Calculated properties

Cr5Te6Se2 (C2/m) / r2SCAN meta-GGA / density of states at the Fermi energy including spin-orbit interaction 0.33 per eV per atom
Ba2MgIn3Sn4 (P-4m2) / r2SCAN meta-GGA / density of states at the Fermi energy including spin-orbit interaction 0.29 per eV per atom